According to r2SCAN meta-GGA, orthorhombic Al2 B2 Mn1 V1 (Amm2) (remark: another spin order may be lower) has a total magnetic moment of 1.33 μB per formula unit.
At the r²SCAN+rVV10 level, monoclinic La2 N2 S2 Si1 (P2_1) shows a total spin moment of 0.00 μB/formula unit.
At the r2SCAN meta-GGA level, rhombohedral Al4 C5 Zr2 (R-3m) shows a total magnetic moment of 0.00 μB/formula unit.
According to GGA-PBE, cubic Ga1 Ir1 Mg1 Pt1 (F-43m) has a magnetic moment of 0.00 μB per formula unit.
According to r2SCAN meta-GGA, CsLiB2C14 (Pmm2) has a total magnetic moment of 0.00 μB per formula unit.
At the r²SCAN+U+rVV10 level, triclinic Cl6 H1 W1 (P-1) shows a total magnetic moment of 0.00 μB per formula unit.
At the r2SCAN meta-GGA level, trigonal Ca4 La6 Li1 O26 V6 (P-3) (remark: the magnetic order is undecided) shows a net moment of 5.00 μB/formula unit.
At the r2SCAN meta-GGA level, Ti4Al2ON (P-3m1) shows a total magnetic moment of 0.00 μB per formula unit.
At the r2SCAN meta-GGA level, monoclinic Cu4 Si3 (P2_1/m) shows a net moment of 0.00 μB/formula unit.
According to r2SCAN meta-GGA, monoclinic Rh1 Si2 Y2 (C2/m) has a magnetic moment per formula unit of 0.58 μB.
At the PBE+U level, monoclinic F1 Fe1 O3 Te1 (P2_1/c) shows a net moment per formula unit of 0.00 μB.
According to HSE06 hybrid DFT, CaCoPdGe2 (I-4m2) (remark: other calculations of this phase find no net moment) has a total magnetic moment of 1.72 μB per formula unit.